DFT results

crystal & space group & system & theory & remark & result & observed \\
\hline
Cu₂AlCrO₄ & P3̄m1, no. 164 & - & r2SCAN+U & - & constant-volume heat capacity at 50 K 21.6 J/(mol K); constant-volume heat capacity at 100 K 53.6 J/(mol K); constant-volume heat capacity at 200 K 108.8 J/(mol K); constant-volume heat capacity at 298 K 144.0 J/(mol K); constant-volume heat capacity at 600 K 182.4 J/(mol K); constant-volume heat capacity at 1000 K 192.8 J/(mol K) & - \\
Ba₃Al₂N₄ & C2/c, no. 15 & - & r²SCAN & - & constant-volume heat capacity at 50 K 49.5 J/(mol K); constant-volume heat capacity at 100 K 90.0 J/(mol K); constant-volume heat capacity at 200 K 148.5 J/(mol K); constant-volume heat capacity at 298 K 180.0 J/(mol K); constant-volume heat capacity at 600 K 210.6 J/(mol K); constant-volume heat capacity at 1000 K 219.6 J/(mol K) & - \\
a-Ga–Sn–Zn–O (17.2 at.% Ga, 16.5 at.% Sn, 3.7 at.% Zn and 62.5 at.% O) & - & - & r2SCAN+rVV10 & a learned potential made the glass & lattice vibrational entropy at 300 K 2.35 k_B per atom; zero-point vibrational energy 69.1 meV per atom & - \\
NpBeP & P63/mmc & - & r²SCAN & - & E_coh 4.80 eV per atom; Fermi-level density of states 0.34 per eV per atom; bare Sommerfeld coefficient 2.40 mJ/(mol K²); volumetric mass density 9.23 g cm⁻³; formation energy E_f calculated with spin–orbit coupling (SOC) -0.913 eV per atom & - \\
Zr₆Pb₂O & P4/mnc, no. 128 & - & r2SCAN, harmonic, at constant volume & - & harmonic heat capacity at 298 K by r2SCAN 211.5 J/(mol K) & - \\
SrSiTeO₆ & P312, no. 149 & - & r²SCAN & - & constant-volume heat capacity at 50 K 20.7 J/(mol K); constant-volume heat capacity at 100 K 54.9 J/(mol K); constant-volume heat capacity at 200 K 113.4 J/(mol K); constant-volume heat capacity at 298 K 153.9 J/(mol K); constant-volume heat capacity at 600 K 201.6 J/(mol K); constant-volume heat capacity at 1000 K 215.1 J/(mol K) & - \\
TiWRu₆Al₄ & Pmmm, no. 47 & - & PBEsol+DMFT & - & γ 11.82 mJ/(mol K²) & - \\
TiCu & P2₁/m, no. 11 & cell parameters taken from TiPt & PBEsol+DMFT & - & γ 10.376 mJ/(mol K²) & unstrained Cu0.5Ti0.5 (alloy, amorphous): Sommerfeld coefficient = 4.24 mJ/(mol K²) (melt-spun ribbon, pulse calorimetry) \\
BiNiIO₆ & P3̄1c, no. 163 & - & r²SCAN & - & S_vib at 50 K 16.2 J/(mol K); S_vib at 100 K 51.3 J/(mol K); S_vib at 200 K 123.3 J/(mol K); S_vib at 298 K 185.4 J/(mol K); S_vib at 600 K 320.4 J/(mol K); S_vib at 1000 K 429.3 J/(mol K) & - \\
Mg₂RhAl₃ & R3̄m, no. 166 & - & PBEsol+DMFT & - & γ 4.536 mJ/(mol K²) & - \\
Ag₂AsS₂ & C2/m, no. 12 & - & r²SCAN & - & E_hull 61 meV per atom; E_coh 3.01 eV per atom; Fermi-level density of states 0.13 per eV per atom; bare Sommerfeld coefficient 1.55 mJ/(mol K²); volumetric mass density 5.15 g cm⁻³ & Ag2AsS2 (dervillite, P2/c): density = 5.62 g/cm³ (X-ray) \\
Ta5Pd2 & I4/mmm & - & r²SCAN & - & E_hull 2 meV per atom; E_coh 7.08 eV per atom; Fermi-level density of states 0.79 per eV per atom; bare Sommerfeld coefficient 13.02 mJ/(mol K²); volumetric mass density 15.52 g cm⁻³; formation energy E_f calculated with spin–orbit coupling (SOC) -0.230 eV per atom & - \\
NiBBi & P1̄, no. 2 & - & PET-MAD, harmonic, on a structure that the potential relaxed and DFT didn't & - & upper-to-lower edge frequency ratio of the lowest phonon band gap (machine-learning potential, 1 if no gap) 1.14; zero-point energy from a machine-learned potential 50.8 meV per atom; MLIP vibrational entropy S_vib at 298 K 91.8 J/(mol K) & - \\
amorphous La57Ta37Ba6 oxide & - & - & r2SCAN+rVV10 & a learned potential made the glass & lattice vibrational entropy at 300 K 2.90 k_B per atom; zero-point vibrational energy 59.0 meV per atom & - \\
ZrZnIn & C2/m, no. 12 & - & r²SCAN & - & E_coh 3.54 eV per atom; Fermi-level density of states 0.50 per eV per atom; bare Sommerfeld coefficient 3.51 mJ/(mol K²); volumetric mass density 7.67 g cm⁻³ & - \\
RhSnSb & P2₁/c, no. 14 & - & r²SCAN & - & E_hull 69 meV per atom; E_coh 4.14 eV per atom; Fermi-level density of states 0.48 per eV per atom; bare Sommerfeld coefficient 3.42 mJ/(mol K²); volumetric mass density 8.75 g cm⁻³; formation energy E_f calculated with spin–orbit coupling (SOC) -0.384 eV per atom & - \\
CoIn2 & Fm-3m & on the lattice of PdIn2 & PBEsol+DMFT & - & γ 12.255 mJ/(mol K²) & - \\
In₃GaAl₂P₆ & Pmm2, no. 25 & - & PBEsol & - & wavenumber of the lowest-lying optical phonon at the Brillouin zone centre (negative if imaginary) 55.90 1/cm; direction-averaged optical dielectric constant 10.04; directionally averaged linear coefficient of thermal expansion (CTE) at 300 K 3.694 ppm/°C; Grüneisen coefficient at a temperature of 300 K 0.526; Cp at 300 K 262.9 J/(mol K); 298.15 K entropy 335.5 J/(mol K) & - \\
Sc6Ga2N & Fm-3m & - & PBEsol & - & wavenumber of the lowest-lying optical phonon at the Brillouin zone centre (negative if imaginary) 84.41 1/cm; directionally averaged linear coefficient of thermal expansion (CTE) at 300 K 11.05 ppm/°C; Grüneisen coefficient at a temperature of 300 K 1.353; Cp at 300 K 210.33 J/(mol K); 298.15 K entropy 264.42 J/(mol K) & - \\
TaW2Mo & F-43m & - & r²SCAN & - & E_hull 11 meV per atom; E_coh 7.50 eV per atom; Fermi-level density of states 0.44 per eV per atom; bare Sommerfeld coefficient 4.12 mJ/(mol K²); volumetric mass density 16.48 g cm⁻³; formation energy E_f calculated with spin–orbit coupling (SOC) -0.112 eV per atom & - \\
ZrRu₃C & Pm3̄m, no. 221 & - & a learned potential, harmonic, at constant volume, on a structure that the potential relaxed and DFT didn't & - & lattice specific heat Cv at 298 K (harmonic phonons, ML potential) 105.0 J/(mol K) & - \\
ScFe₄B₄ & P2₁/m, no. 11 & - & r²SCAN & - & E_hull 162 meV per atom; E_coh 5.57 eV per atom; Fermi-level density of states 0.47 per eV per atom; bare Sommerfeld coefficient 9.99 mJ/(mol K²); volumetric mass density 6.07 g cm⁻³ & - \\
Ta₃WCr₈ & P3m1, no. 156 & - & r²SCAN & - & E_hull 147 meV per atom; E_coh 4.85 eV per atom; Fermi-level density of states 0.93 per eV per atom; bare Sommerfeld coefficient 26.3 mJ/(mol K²); volumetric mass density 11.73 g cm⁻³; formation energy E_f calculated with spin–orbit coupling (SOC) 0.122 eV per atom & - \\
Hf₃Pd₄Bi₂Sb₂ & I4̄2m, no. 121 & - & r²SCAN & - & constant-volume heat capacity at 50 K 108 J/(mol K); constant-volume heat capacity at 100 K 205 J/(mol K); constant-volume heat capacity at 200 K 253 J/(mol K); constant-volume heat capacity at 298 K 265 J/(mol K); constant-volume heat capacity at 600 K 272 J/(mol K); constant-volume heat capacity at 1000 K 274 J/(mol K) & - \\